Within RPBE, a (0001)-oriented ZrFe3Ge2 surface (space group P63/mmc) is found to have an O adsorption energy (RPBE) of -2.43 eV, a C adsorption energy (RPBE) of 1.85 eV and a difference in energy of adsorption (C minus O) at the GGA-RPBE level of 4.29 eV.
Within RPBE, a (211)-oriented anti-Th3P4-type La4Sb3 surface is found to have an O adsorption energy (RPBE) of -3.068 eV.